Simulation summary

With PBE, we obtain for 6H-zinc sulphide (space group P6$_3$mc, #186) a volume of the unit cell (Z = 6) of 241.5 Å³.
With r2SCAN, we obtain for ScZn$_2$GaAl (space group Imm2, #44) a volume of the unit cell of 168.8 Å³ and a number of atoms in the cell of 10.
With PBEsol, we obtain for Cd4HgS5 (space group R3m) a volume of the unit cell (hexagonal axes, 30 atoms) of 748.4 Å³ and a volume per atom of 24.95 Å³.
Calculations on YPtAuAg (space group F222, #22) with MACE-MPA-0 (machine-learned potential) (remark: doubtful: it relaxed to a cell whose proportions differ from the given one's by over 8%) yield a volume of the unit cell of 311.5 Å³ and a number of formula units Z of 4.
With MACE-MPA-0 (machine-learned potential), we obtain for Co$_3$Zn$_2$Ge$_2$ (space group R$\bar{3}$m, #166) a volume of the unit cell (hexagonal axes) of 275.3 Å³ and a number of formula units Z of 3.
Calculations on Ge$_2$IrO$_6$ (space group P2$_1$/c, #14) with r2SCAN yield a volume of the unit cell of 176.2 Å³ and a number of formula units Z of 2.
With PBEsol, we obtain for Ru$_3$Ag$_2$Cu$_2$ (space group P$\bar{1}$, #2) a volume of the unit cell of 97.16 Å³ and a number of atoms in the cell of 7.
With PET-OMAD-S (machine-learned potential), we obtain for AgNCO (space group R3m, #160) a volume of the unit cell (hexagonal axes) of 174.5 Å³ and a number of formula units Z of 3.
Calculations on Mg$_4$AgAu$_3$ (space group R$\bar{3}$m, #166) with r2SCAN yield a volume of the unit cell (hexagonal axes, 24 atoms) of 422.6 Å³.
Calculations on cubic Laves phase LuIr$_2$ with r2SCAN yield a volume of the unit cell of 415.7 Å³, a number of atoms in the cell of 24 and a volume per atom of 17.32 Å³.
With r2SCAN, we obtain for LuCoO3 perovskite (space group Pnma) a volume of the unit cell (20 atoms) of 198.2 Å³.
Calculations on Fe$_2$Pd$_8$Al (space group C2/m, #12) with r2SCAN yield a volume of the unit cell of 317.3 Å³ and a number of formula units Z of 2.
With r2SCAN, we obtain for TaNbAl$_6$ (space group P4/mmm, #123) a volume of the unit cell (8 atoms) of 125.6 Å³.
With r2SCAN, we obtain for Mg$_6$Al$_2$N (space group Fm$\bar{3}$m, #225) a volume of the unit cell of 650.1 Å³ and a number of formula units Z of 4.
With r2SCAN+D4, we obtain for RbClO$_3$ (rubidium chlorate) (space group R3m, #160) a volume of the unit cell (hexagonal axes) of 254.4 Å³, a number of atoms in the cell of 15 and a volume per atom of 16.96 Å³.
Calculations on GdCuAl$_4$Ge$_2$ (space group R$\bar{3}$m, #166) with PBEsol yield a volume of the unit cell (hexagonal axes, 24 atoms) of 447.6 Å³.
Calculations on MgZn$_2$PBr$_3$ (space group Pm, #6) with optPBE-vdW yield a volume of the unit cell of 196.5 Å³ and a number of atoms in the cell of 7.
Calculations on AgInPCl (space group P$\bar{6}$m2, #187) with PBE yield a volume of the unit cell (Z = 1) of 105.9 Å³.
Calculations on TiAl2 (space group I41/amd) with MACE-MPA-0 (machine-learned potential) yield a volume of the unit cell (24 atoms) of 378.3 Å³.
Calculations on SrPt$_3$Ge$_2$ (space group C2/m, #12) with r2SCAN yield a volume of the unit cell (24 atoms) of 461.3 Å³ and a volume per atom of 19.22 Å³.
Calculations on LuLiO$_2$ (space group P6$_3$/mmc, #194) with MACE-MPA-0 (machine-learned potential) yield a volume of the unit cell (Z = 2) of 115.2 Å³.
Calculations on TiNiRhAu (space group Pmmm, #47) with r2SCAN yield a volume of the unit cell of 55.92 Å³ and a number of atoms in the cell of 4.
Calculations on YBi$_3$Mg$_{10}$O$_{16}$ (space group P1, #1) with r2SCAN yield a volume of the unit cell (30 atoms) of 360.3 Å³.
With r2SCAN, we obtain for In2GaPAs2 (space group I-4m2) a volume of the unit cell (12 atoms) of 307.3 Å³.